Compound  Symmetry  Method  Remark  Result
orthorhombic HoCoC2 (holmium cobalt carbide)  Amm2, #38  r²SCAN  -  percent change in lattice parameter a per 1% change in volume 0.56; Δb/b (%) per 1% ΔV/V 0.20; linear strain along c (%) per 1% increase in volume 0.23
rhombohedral NdZnPO(0001) surface  R-3m, #166  r²SCAN+rVV10  4f levels left out  surface EA (semi-local DFT) 3.28 eV; semilocal ionisation potential IP = E_vac − EV 4.74 eV
tetragonal intermetallic MgGa4Al4  I4/mmm, #139  r²SCAN  -  Re εr at 633 nm wavelength -58; imaginary part of the dielectric constant at a wavelength of 633 nm 25
tetragonal Cs2MgH4 (cesium magnesium hydride)  I4/mmm, #139  LDA  -  computed bandgap 2.77 eV